Computed values

With r2SCAN, we obtain for Sc2ZrNi9 intermetallic (P63/mmc) a cell volume of 308.6 Å³, a number of atoms in the cell of 24 and a volume per atom of 12.86 Å³.